Within r²SCAN, SrBiCuS3 in P2_1/m, #11 is found to have a cV(298 K) of 0.311 J/g·K.

amorphous Hf0.9Zr0.1O2 was studied in r2SCAN+rVV10 (remark: a learned potential made the glass; this method failed its lab check; its conductivities tend to be low), where its κAF at 300 K equals 0.883 W/m·K and its Dth at 300 K equals 0.343 mm²/s.

Within r²SCAN, YVIr2Sb2 in Pmn2_1, #31 is found to have a main component Vzz of the EFG tensor at Y of -2.33 ×10²¹ V/m², a (Vxx − Vyy)/Vzz at the Y site of 0.18, a main component Vzz of the EFG tensor at V of -1.23 ×10²¹ V/m², a (Vxx − Vyy)/Vzz at the V site of 0.15, a V quadrupolar coupling constant CQ (absolute value) of 1.55 MHz and a highest zero-field quadrupole resonance frequency of the V nuclei of 0.331 MHz.

KEr(SO4)2 in P2_1/c, #14 was studied in r2SCAN shifted to the HSE06 gap (remark: 4f levels left out), where its optical absorption edge at 1 μm⁻¹ (direct transitions only) equals 8.06 eV, its computed onset energy in excess of the band gap Eg equals 0.05 eV, its optical absorption edge at 10 μm⁻¹ (direct transitions only) equals 8.24 eV, its direct-transition absorption coefficient α(589 nm) equals 0.00 per μm and its ideal solar cell efficiency η (thickness L = 0.5 μm, direct absorption) equals 0.0 %.